{"formula": "Ca2MnRuO6", "sg": "C2/m, no. 12", "xc": "r2SCAN+U", "site-resolved magnetic moment (Mn) [μ_B]": 3.24, "site-resolved magnetic moment (Ru) [μ_B]": -1.45}
{"formula": "ZnRhB4C16N16", "sg": "C2/m, no. 12", "case": "(112) slab", "xc": "r2SCAN+rVV10", "surface energy [J/m2]": 0.3}
{"formula": "BiSiSe3", "sg": "R-3, no. 148", "case": "substitutional arsenic on the selenium site (AsSe), in the growth limit that most favours this defect", "xc": "r2SCAN+rVV10 with HSE06 band edges", "defect formation energy at mid-gap [eV]": 0.15}
{"formula": "Ag2SiTe3", "sg": "Cmc2_1, no. 36", "case": "temperature: 300", "xc": "r2SCAN+rVV10", "maximum directional lattice thermal conductivity at 300 K from the Boltzmann transport equation with r2SCAN [W/m-K]": 0.59, "isotopically pure average lattice thermal conductivity at 300 K (r2SCAN, BTE) [W/m-K]": 0.58, "Γ_4ph/Γ_total of heat-carrying phonons at 300 K (r2SCAN, BTE) [%]": 26.9, "phonon MFP at 50% of cumulative κL at 300 K from the Boltzmann transport equation with r2SCAN [nm]": 29.8, "κ_lat along the a axis at 300 K from the phonon Boltzmann equation in r2SCAN [W/m-K]": 0.55, "b-axis lattice thermal conductivity at 300 K from the Boltzmann transport equation with r2SCAN [W/m-K]": 0.58}